DFT results

r2SCAN meta-GGA predicts that MgNiPd2 [No. 123] has a states at the Fermi level of 0.42 per eV per atom. HSE06 hybrid DFT gives Ba2CoRuO6 [C2/m] a calculated least direct gap of 2.31 eV. r2SCAN+rVV10 with HSE06 band edges gives CaF2(110) (Fm-3m) grown on CdTe(110) (F-43m) a valence offset (film less substrate) of -4.54 eV and a conduction offset (film less substrate) of 3.66 eV. r2SCAN meta-GGA gives ScCuAl2 [No. 63] a nearest neighbours (Cu–Al) of 2.47 Å and a nearest neighbours (Sc–Cu) of 2.72 Å. r2SCAN meta-GGA predicts that the neutral V_In defect in Cu2ZnIn2S5 [No. 8] (Wyckoff position 2a at (0.8, 0, 0.82), In-rich limit) has a unrelaxed formation energy of 2.94 eV. r2SCAN meta-GGA predicts that chalcopyrite GaAlAs2 [I-42d] has a rms displacement along one axis at 0 K (Ga) of 0.043 Å, a rms displacement along one axis at 0 K (Al) of 0.051 Å and a rms displacement along one axis at 0 K (As) of 0.040 Å. r2SCAN meta-GGA gives MgScIrNi [No. 216] a volume of 15.2 Å³ per atom. r2SCAN+rVV10 with HSE06 band edges predicts that NaMgAs(001) (P4/nmm) grown on MgGeAs2(001) (I-42d) has a valence offset (film less substrate) of -0.734 eV and a conduction offset (film less substrate) of -0.491 eV. r2SCAN meta-GGA predicts that BaY2Ni4Ga2 [C2/m] has an absorption of a small sphere in water (400 to 700 nm) of 20 μm²/μm³ and an absorption of a small sphere in water (700 to 1350 nm) of 6.1 μm²/μm³. HISS predicts that the (10-10) surface of Fe2Co2PtNi [P-3m1] (14.0 Å film) has a calculated band gap of 0.00 eV. r2SCAN+rVV10 predicts that Ba2OBr2 [No. 72] has a field gradient Vzz (Ba) of 16.9 ×10²¹ V/m², a field gradient's asymmetry (Ba) of 0.69, a quadrupole coupling size (Ba) of 96.6 MHz, a highest NQR line (Ba) of 52.0 MHz, a field gradient Vzz (O) of -0.86 ×10²¹ V/m² and a field gradient's asymmetry (O) of 0.29. HSE06 + spin-orbit coupling predicts that As2Te2S [R-3m] has a undoped Seebeck coefficient with scattering by density of states (600 K) of -634 μV/K and a undoped Seebeck coefficient with scattering by density of states (900 K) of -412 μV/K. r2SCAN meta-GGA gives PdSe2 [Pa-3] a phonon-limited resistivity at 300 K of 70.0 μΩ cm. r2SCAN+U gives Fischer's salt (K3Co(NO2)6) a bulk over shear modulus of 1.75, a longitudinal sound speed of 4.24 km/s, a transverse sound speed of 2.41 km/s, a mean sound speed of 2.68 km/s, a Debye temperature of 340 K and a minimum lattice thermal conductivity of 0.91 W/(m K). r2SCAN+U predicts that K2Mn3O7 [No. 2] has a mean field temperature of 41 K and a Curie Weiss temperature of 41 K. r2SCAN meta-GGA gives Pd3SbAs [No. 12] a width of hyperbolic range of 0.00 eV and a mean interband ε2 from 800 to 2500 nm of 48.